Calculated properties

hcp Mg (space group P63/mmc)
functional: r²SCAN
unit cell volume (2 atoms): 45.18 Å³